DFT results

1. La₂W₃O₁₂ (C2/c), temperature: 300: Boltzmann equation in r²SCAN+U mean relative phonon linewidth at 300 K (r2SCAN+U) 2.8 %, off-diagonal share of the phonon thermal conductivity at 300 K (Hubbard-corrected r2SCAN) 21 %